First-principles data

1. fcc ScH2: r2SCAN meta-GGA 300 K resistivity of 8-nm-wide square nanowires calculated with the r²SCAN functional 24.0 μΩ cm
2. ScBe6C4 (R-3m): r2SCAN meta-GGA 300 K resistivity of 8-nm-wide square nanowires calculated with the r²SCAN functional 28.2 μΩ cm
3. Ag5Pb2O6 (P-31m): r2SCAN meta-GGA 300 K resistivity of 8-nm-wide square nanowires calculated with the r²SCAN functional 92.4 μΩ cm
4. Hf4CN3 (I4/mmm): r2SCAN meta-GGA 300 K resistivity of 8-nm-wide square nanowires calculated with the r²SCAN functional 18.6 μΩ cm